Simulation summary

r2SCAN meta-GGA predicts that YGaNpO6 in P-31c has a μ_0M of 0.099 T.
r2SCAN+U gives NaCr2Cl6 in C2/m a magnitude of e²qQ/h at the Cr site of 19.0 MHz and a position of the highest-frequency peak in the chromium NQR spectrum of 9.50 MHz.
r2SCAN meta-GGA predicts that NaCuTiSe₃ in No. 11 has a shortest Cu–Se bond length of 2.37 Å, a shortest Ti–Se bond length of 2.51 Å and a shortest Na–Se bond length of 2.98 Å.
r2SCAN meta-GGA predicts that neutral interstitial H in Y₂MnSnO₆ in No. 146 (40-atom cell) has a calculated widest band gap in the vicinity of the Fermi level of 0.514 eV and a calculated occupied-unoccupied gap of 0.514 eV.
PET-OMAD-S (machine-learned potential) predicts that AgCuAl₄ in No. 156 has a softest optical mode frequency at q = 0 (negative if unstable) of 51.37 cm^-1.
r2SCAN+rVV10 gives Cs₃PdAu₂Br₉ in No. 164 a ρλ along the worst axis of 37.9 ×10⁻¹⁶ Ω m².
r2SCAN meta-GGA gives Sr2CaBiO6 in C2/m a mean atoms-in-molecules (AIM) basin volume for Sr of 17.6 Å^3, a mean atoms-in-molecules (AIM) basin volume for Ca of 11.3 Å^3, a mean atoms-in-molecules (AIM) basin volume for Bi of 12.2 Å^3 and a mean atoms-in-molecules (AIM) basin volume for O of 15.7 Å^3.
r2SCAN meta-GGA predicts that CeNi₄Zn₈ in No. 139 has a maximum atomic magnetic moment μ_max of 0.86 μB, a μ_0M of 0.00 T, an unsigned degree of spin polarisation at E_F of 0.00 % and a ferromagnetic stabilization energy relative to the lowest competing magnetic order of -36 meV per magnetic atom.
r2SCAN meta-GGA predicts that Sr₂Ru₃B₅ in No. 5 has a CIELAB lightness L* of 70, a CIELAB a* of -2, a b* value of 0.00 and a C* value in CIELAB color space of 2.
vdW-DF-cx predicts that Nb₂Al in No. 194 has a volume of 17.1 A^3/atom.
r2SCAN+rVV10 gives C₂H₂KN₉ in No. 14 a mean atoms-in-molecules (AIM) charge on K of 0.87 e, a mean atoms-in-molecules (AIM) charge on C of 1.61 e, a mean atoms-in-molecules (AIM) charge on N of -0.57 e and a mean atoms-in-molecules (AIM) charge on H of 0.51 e.
r2SCAN+rVV10 predicts that Sr₂SiS₄ in No. 62 has a crystal density of 3.30 g cm⁻³, an E_compound − E_competing phases of 42 meV per atom and an energy of cohesion of 4.80 eV per atom. Experiment gives Sr2SiS4 (monoclinic, P21/m) a density of 3.23 g/cm³ (X-ray density).
r2SCAN meta-GGA gives Pr₂Zn₁₇ in No. 194 an orbital-resolved DOS at E_F for Pr 5d (eV⁻¹ per Pr atom) of 0.73 and an orbital-resolved DOS at E_F for Zn 3d (eV⁻¹ per Zn atom) of 0.006.
HSE06 hybrid DFT predicts that bismuth oxyselenide(111̄) in No. 15 (terminated by Se over BiO, from the bulk band edges) has a surface electron affinity of 3.65 eV.
r2SCAN meta-GGA gives potassium yttrium sulfate in No. 148 an energy above the hull (EAH) of 19 meV per atom, an energy of cohesion of 5.05 eV per atom and a crystal density of 3.09 g cm⁻³.
r2SCAN+rVV10 predicts that Sr₂Pd₂Bi in No. 71 has an elastic constant C44 of 17.4 GPa, an elastic constant C55 of 24.1 GPa and an elastic constant C66 of 33.4 GPa.
r2SCAN meta-GGA predicts that Ti₂Zr₂GeSi in No. 99 (remark: doubtful: the average over energy may be far from the value at the Fermi level itself, and can even change the other way) has a DOS near E_F (about ±0.2 eV) of 0.787 states/eV per atom.
r2SCAN meta-GGA predicts that CaZrCu₄Al₂ in No. 187 has an electric field gradient V_zz at Ca of -0.65 ×10²¹ V/m², an EFG asymmetry parameter η at the Ca site of 0.00, a magnitude of e²qQ/h at the Ca site of 0.642 MHz, a position of the highest-frequency peak in the calcium NQR spectrum of 0.138 MHz, an electric field gradient V_zz at Zr of -3.97 ×10²¹ V/m² and an EFG asymmetry parameter η at the Zr site of 0.00.
r2SCAN+rVV10 predicts that CePuAs₂ in No. 123 has a calculated E_g^SOC of 0.00 eV.
r2SCAN meta-GGA gives TlSmW₂O₈ in No. 15 (remark: without LO-TO splitting) a maximum zone-center phonon frequency (no LO-TO splitting) of 928 cm^-1.
DFT (PBEsol) gives the (001) surface of HfNb2Sb in Cmcm (7.1 Å film) a workfunction of 4.03 eV.
r2SCAN meta-GGA gives TaMnIrPt in No. 47 a mean atoms-in-molecules (AIM) basin volume for Ta of 12.5 Å^3, a mean atoms-in-molecules (AIM) basin volume for Mn of 10.4 Å^3, a mean atoms-in-molecules (AIM) basin volume for Ir of 18.4 Å^3 and a mean atoms-in-molecules (AIM) basin volume for Pt of 18.4 Å^3.
PET-OMat-S (machine-learned potential) gives ScCo4Zn in F-43m (+1.5% uniaxial strain along [111]) a softest optical mode frequency at q = 0 (negative if unstable) of 119.0 cm^-1.
MACE-MPA-0 (machine-learned potential) predicts that Ta2Ti3C2N3 in P-6m2 has a bulk modulus of 287 GPa.
r2SCAN+SOC gives Ag₃SeF₂ in No. 71 an enthalpy of formation of -0.85 eV per atom.
r2SCAN+rVV10 gives C₁₀H₁₀N₄NiS₄ in No. 15 an enthalpy of formation of 0.02 eV per atom.
r2SCAN meta-GGA gives TiCrCo in No. 38 a free-carrier plasma frequency of 2.10 eV, a √⟨v_F²⟩ of 1.60 ×10⁵ m/s, a figure of merit ρ_0λ of 19.7 ×10⁻¹⁶ Ω m², a smallest principal plasma frequency of 1.95 eV, a maximum plasma energy ħω_p of 2.27 eV and a ρ × λ (best axis) of 18.3 ×10⁻¹⁶ Ω m².
HISS gives Sr4N2BrI in R-3m a calculated band gap of 3.33 eV.
r2SCAN meta-GGA predicts that D019 WCo3 in P63/mmc (-2% uniaxial strain along [0001]) has a softest optical mode frequency at q = 0 (negative if unstable) of 89.05 cm^-1.
r2SCAN+rVV10 predicts that Ag2CdBr2Cl2 in Pmn21 has a calculated band gap of 1.98 eV.
r2SCAN meta-GGA gives EuOsRhSi₂ in No. 119 a net magnetization of 1.37 Bohr magnetons per atom.
r2SCAN meta-GGA predicts that LaAg₈Se₆ in No. 148 has a free-carrier plasma frequency of 1.63 eV, a √⟨v_F²⟩ of 2.27 ×10⁵ m/s, a figure of merit ρ_0λ of 44.2 ×10⁻¹⁶ Ω m², a smallest principal plasma frequency of 1.62 eV, a maximum plasma energy ħω_p of 1.63 eV and a ρ × λ (best axis) of 43.7 ×10⁻¹⁶ Ω m².